1. aravaipaite (Pb3AlF9·H2O) [P-1]: r2SCAN electron–LO-phonon coupling constant αe 7.10, Fröhlich α (holes) 24.8, effective longitudinal optical phonon frequency 38 meV
2. sodium mercury phosphide (Na4HgP2) [R-3m]: r²SCAN+rVV10 and r²SCAN electron–LO-phonon coupling constant αe 1.55, polaron binding energy for electrons 47 meV, Fröhlich α (holes) 1.97, E_bind of the hole polaron 59 meV, effective longitudinal optical phonon frequency 29 meV
3. Pr5As2O10Cl [C2/m]: r2SCAN electron–LO-phonon coupling constant αe 3.46, polaron binding energy for electrons 148 meV, e⁻ polaron eff. mass 1.7 m₀, Fröhlich α (holes) 7.60, effective longitudinal optical phonon frequency 41 meV
4. SnSiSe4 [P-42c]: r²SCAN+rVV10 and r²SCAN electron–LO-phonon coupling constant αe 0.480, polaron binding energy for electrons 11 meV, e⁻ polaron eff. mass 0.19 m₀, effective longitudinal optical phonon frequency 23 meV
5. LaPdBi intermetallic [F-43m]: r²SCAN+rVV10 and r²SCAN electron–LO-phonon coupling constant αe 0.116, polaron binding energy for electrons 2.0 meV, e⁻ polaron eff. mass 0.43 m₀, Fröhlich α (holes) 0.076, E_bind of the hole polaron 1.3 meV, polaronic hole mass 0.24 m₀
6. In3GaO6 [Ia-3]: r2SCAN electron–LO-phonon coupling constant αe 0.924, polaron binding energy for electrons 66 meV, e⁻ polaron eff. mass 0.25 m₀, effective longitudinal optical phonon frequency 71 meV
7. zinc scandium aluminum oxide (Zn3ScAlO6) [R3m]: r2SCAN electron–LO-phonon coupling constant αe 1.45, polaron binding energy for electrons 110 meV, e⁻ polaron eff. mass 0.49 m₀, Fröhlich α (holes) 3.97, E_bind of the hole polaron 314 meV, effective longitudinal optical phonon frequency 75 meV
8. SrZn(CO3)2 [R-3]: r2SCAN electron–LO-phonon coupling constant αe 5.18, polaron binding energy for electrons 236 meV, e⁻ polaron eff. mass 4.3 m₀, Fröhlich α (holes) 9.30, effective longitudinal optical phonon frequency 43 meV
9. CsCa(NO2)3 [R3]: r2SCAN electron–LO-phonon coupling constant αe 9.37, Fröhlich α (holes) 10.8, effective longitudinal optical phonon frequency 30 meV
10. indium(I) tetrafluoroborate [Pnma]: r2SCAN electron–LO-phonon coupling constant αe 7.93, Fröhlich α (holes) 27.3, effective longitudinal optical phonon frequency 24 meV
11. orthorhombic caesium calcium iodide [Pnma]: r²SCAN+rVV10 and r²SCAN electron–LO-phonon coupling constant αe 4.14, polaron binding energy for electrons 72 meV, effective longitudinal optical phonon frequency 16 meV
12. MgWO4 [Pbcn]: r2SCAN electron–LO-phonon coupling constant αe 4.58, polaron binding energy for electrons 374 meV, Fröhlich α (holes) 4.04, E_bind of the hole polaron 327 meV, polaronic hole mass 8.1 m₀
13. Ti3Ni4Bi4 intermetallic [I-42m]: r2SCAN electron–LO-phonon coupling constant αe 0.203, polaron binding energy for electrons 6.3 meV, e⁻ polaron eff. mass 1.2 m₀, Fröhlich α (holes) 0.183, E_bind of the hole polaron 5.7 meV, polaronic hole mass 0.90 m₀
14. NaSr3Be3(BO3)3F4 [R3m]: r2SCAN electron–LO-phonon coupling constant αe 3.61, polaron binding energy for electrons 195 meV, e⁻ polaron eff. mass 1.2 m₀, Fröhlich α (holes) 6.98, effective longitudinal optical phonon frequency 51 meV
15. calcium lanthanum silver telluride (CaLaAgTe3) [P21/m]: r²SCAN+rVV10 and r²SCAN electron–LO-phonon coupling constant αe 0.940, polaron binding energy for electrons 19 meV, e⁻ polaron eff. mass 0.49 m₀, Fröhlich α (holes) 1.03, E_bind of the hole polaron 21 meV, polaronic hole mass 0.57 m₀
16. lithium orthogermanate [Cmcm]: r2SCAN electron–LO-phonon coupling constant αe 2.05, polaron binding energy for electrons 179 meV, e⁻ polaron eff. mass 0.87 m₀, Fröhlich α (holes) 4.92, E_bind of the hole polaron 449 meV, effective longitudinal optical phonon frequency 85 meV
17. InSb(P2O7)2 [Pna21]: r2SCAN electron–LO-phonon coupling constant αe 2.99, polaron binding energy for electrons 221 meV, e⁻ polaron eff. mass 1.9 m₀, effective longitudinal optical phonon frequency 71 meV
18. SrB2C2 [I4/mcm]: r2SCAN electron–LO-phonon coupling constant αe 0.498, polaron binding energy for electrons 34 meV, e⁻ polaron eff. mass 0.94 m₀, Fröhlich α (holes) 0.387, E_bind of the hole polaron 27 meV, polaronic hole mass 0.57 m₀
19. Ba4Nb2TeO12 [R3m]: r2SCAN electron–LO-phonon coupling constant αe 3.82, polaron binding energy for electrons 235 meV, Fröhlich α (holes) 6.99, effective longitudinal optical phonon frequency 59 meV
20. niobium oxydibromide [C2]: r²SCAN+rVV10 and r²SCAN electron–LO-phonon coupling constant αe 1.94, polaron binding energy for electrons 90 meV, e⁻ polaron eff. mass 1.7 m₀, Fröhlich α (holes) 5.31, effective longitudinal optical phonon frequency 49 meV
21. SnS2 [R-3m]: r²SCAN+rVV10 and r²SCAN electron–LO-phonon coupling constant αe 1.06, polaron binding energy for electrons 39 meV, Fröhlich α (holes) 1.60, E_bind of the hole polaron 61 meV, polaronic hole mass 1.6 m₀, effective longitudinal optical phonon frequency 37 meV
22. BaAs2F8 [C2/m]: r²SCAN+rVV10 and r²SCAN electron–LO-phonon coupling constant αe 7.83, Fröhlich α (holes) 10.9, effective longitudinal optical phonon frequency 36 meV
23. SrGeTeO6 [P-31c]: r2SCAN electron–LO-phonon coupling constant αe 2.19, polaron binding energy for electrons 134 meV, e⁻ polaron eff. mass 0.74 m₀, effective longitudinal optical phonon frequency 60 meV
24. InRhO3 perovskite: r2SCAN electron–LO-phonon coupling constant αe 0.892, polaron binding energy for electrons 30 meV, e⁻ polaron eff. mass 0.47 m₀, Fröhlich α (holes) 2.03, E_bind of the hole polaron 69 meV, polaronic hole mass 2.9 m₀
25. magnesium zinc oxide (Mg3ZnO4) [Pm-3m]: r2SCAN electron–LO-phonon coupling constant αe 1.51, polaron binding energy for electrons 125 meV, e⁻ polaron eff. mass 0.40 m₀, Fröhlich α (holes) 3.17, E_bind of the hole polaron 267 meV, effective longitudinal optical phonon frequency 81 meV
26. Cd4Te3Se [Pmm2]: r²SCAN+rVV10 and r²SCAN electron–LO-phonon coupling constant αe 0.307, polaron binding energy for electrons 6.7 meV, e⁻ polaron eff. mass 0.094 m₀, Fröhlich α (holes) 0.686, E_bind of the hole polaron 15 meV, effective longitudinal optical phonon frequency 22 meV
27. strontium titanium vanadium oxide (SrTiV2O8) [C2/m]: r2SCAN electron–LO-phonon coupling constant αe 3.32, polaron binding energy for electrons 239 meV, e⁻ polaron eff. mass 3.0 m₀, Fröhlich α (holes) 4.61, E_bind of the hole polaron 348 meV, effective longitudinal optical phonon frequency 70 meV
28. strontium yttrium fluoride (SrYF5) [C2/c]: r2SCAN electron–LO-phonon coupling constant αe 7.02, Fröhlich α (holes) 12.0, effective longitudinal optical phonon frequency 39 meV
29. BiTeO4 [C2]: r2SCAN electron–LO-phonon coupling constant αe 2.59, polaron binding energy for electrons 139 meV, e⁻ polaron eff. mass 1.5 m₀, Fröhlich α (holes) 3.48, E_bind of the hole polaron 189 meV, effective longitudinal optical phonon frequency 52 meV
30. marcasite-type osmium ditelluride: r2SCAN electron–LO-phonon coupling constant αe 0.260, polaron binding energy for electrons 6.8 meV, e⁻ polaron eff. mass 0.41 m₀, Fröhlich α (holes) 0.294, E_bind of the hole polaron 7.7 meV, polaronic hole mass 0.51 m₀
31. MgGa2Te4 [I-4]: r²SCAN+rVV10 and r²SCAN electron–LO-phonon coupling constant αe 0.460, polaron binding energy for electrons 12 meV, e⁻ polaron eff. mass 0.42 m₀, Fröhlich α (holes) 0.693, E_bind of the hole polaron 18 meV
32. silver zinc gallium telluride (AgZnGaTe3) [Cm]: r²SCAN+rVV10 and r²SCAN electron–LO-phonon coupling constant αe 0.149, polaron binding energy for electrons 3.6 meV, e⁻ polaron eff. mass 0.092 m₀, Fröhlich α (holes) 0.483, E_bind of the hole polaron 12 meV, effective longitudinal optical phonon frequency 24 meV